DFT results

At the r2SCAN+rVV10 shifted to the HSE06 gap level, NaReO2F4 in P-42_1m shows a n_o(589 nm) of 1.76 and a n_c(589 nm) of 1.73. At the r2SCAN shifted to the HSE06 gap level, K3GdSi2O7 in P6_3/mcm shows a n_o(589 nm) of 1.63 and a n_c(589 nm) of 1.64. At the r2SCAN shifted to the HSE06 gap level, BaMn2P2 in I4/mmm shows a n_o(589 nm) of 3.64 and a n_c(589 nm) of 3.79. At the r2SCAN shifted to the HSE06 gap level, Rb2LaSmO4 in P2/m shows a refractive index n for 589 nm light polarised normal to (001) of 1.82, a RI at 589 nm (along b) of 1.91 and a real part of the refractive index for E ∥ a at 589 nm of 1.91.